Computed values

Formula & Method & E$_{coh}$ (DMC) [eV per atom] \\
\hline
Ruddlesden-Popper ZrBa$_2$O$_4$ & diffusion Monte Carlo on cohesion (with LDA's fixed nodes) & 6.39 \\